Within r2SCAN, Pb13O10Br6 in C2/c is found to have a convex hull distance ΔE_hull of 0.0 meV/atom, a cohesive energy per atom of 3.78 eV/atom, a mass per unit volume of 7.66 g/cc and a formation enthalpy with spin-orbit coupling of -1.140 eV/atom.
Within r2SCAN, MgNb3S6 in P6322 is found to have a plasma frequency of 2.4 eV, a square root of the mean-square Fermi velocity of 0.36 ×10⁶ m/s, an electron–phonon coupling-weighted log-average phonon energy ħω_log of 22 meV, an Allen–Dynes root-mean-square phonon frequency ω_2 of 26 meV, a λ⟨(ħω)²⟩ of 300 meV² and a λ-weighted median phonon energy of 19 meV.
A two-dimensional structure of ordered Zr0.75Ti0.25Te2 in R-3m (2-layer) was studied in rVV10, where its energy of cleavage equals 0.40 J/m².
Within r2SCAN with the coupling to phonons, SrSi2 in P-3m1 (spin-orbit: if heavy) is found to have a γ (r2SCAN, with SOC correction if any) of 1.46 mJ/(mol K²).